{"compound": "HfTeSe4", "space_group": "P2/m", "method": "HSE06+D3", "volume of the conventional unit cell [Å³]": 149.9, "number of formula units Z": 1}
{"compound": "TaRuN2 (tantalum ruthenium nitride)", "space_group": "P-6m2", "method": "PET-OMat-S (machine-learned potential)", "cell volume [Å³]": 42.71, "number of formula units Z": 1}
{"compound": "NaLiCuAs (sodium lithium copper arsenide)", "space_group": "Ama2", "method": "PET-MAD-S 1.6 (machine-learned potential)", "cell volume (16 atoms) [Å³]": 294.0, "volume per atom [Å³]": 18.37}
{"compound": "Ba2V2Te2O11", "space_group": "P21/m", "method": "r²SCAN+rVV10", "volume of the unit cell [Å³]": 541.3, "number of atoms in the cell": 34, "volume per atom [Å³]": 15.92}
{"compound": "ordered In0.25Ga0.75N", "space_group": "P3m1", "method": "PET-OMat-S+D3(BJ) (machine-learned potential)", "unit-cell volume (8 atoms) [Å³]": 100.2, "volume per atom [Å³]": 12.53}
{"compound": "intermetallic Sc5FePd4", "space_group": "P4/mmm", "method": "PBEsol", "unit cell volume [Å³]": 167.7, "number of atoms in the cell": 10}
{"compound": "BiScOS2", "space_group": "P4/nmm", "method": "vdW-DF-cx", "unit-cell volume (Z = 2) [Å³]": 190.6}
{"compound": "Ti3InC2 (titanium indium carbide)", "space_group": "R3m", "method": "PBEsol", "unit cell volume (hexagonal axes) [Å³]": 235.6, "number of formula units Z": 3, "volume per atom [Å³]": 13.09}
{"compound": "wurtzite GaSb", "space_group": "P63mc", "method": "MS2", "cell volume [Å³]": 113.8, "number of formula units Z": 2}
{"compound": "InMgF3 (indium magnesium fluoride)", "space_group": "Pm-3m", "method": "HSE06", "unit cell volume [Å³]": 68.73, "number of atoms in the cell": 5}
{"compound": "TlS (thallium sulfide)", "space_group": "Cmce", "method": "r²SCAN+rVV10", "unit cell volume (16 atoms) [Å³]": 416.3}
{"compound": "MgCu2", "space_group": "Fd-3m", "method": "HSE06+D3", "unit cell volume (Z = 8) [Å³]": 328.6}